Computed values

compound	symmetry	method	formation energy [eV per atom]	measured
beta-Ag2Te	P21/c	r²SCAN+rVV10	-0.08	formation enthalpy -36 kJ/mol (298.15 K)